With r2SCAN meta-GGA, we obtain for CaSbO2Cl (Cmcm) a quadrupole coupling size (Sb) of 396 MHz, a highest NQR line (Sb) of 118 MHz, a field gradient Vzz (O) of 5.84 ×10²¹ V/m², a field gradient's asymmetry (O) of 0.81, a quadrupole coupling size (O) of 3.62 MHz and a highest NQR line (O) of 0.987 MHz. With r2SCAN meta-GGA, we obtain for NiV2P3 (C2/m) a largest spin moment within a sphere of 0.87 μB.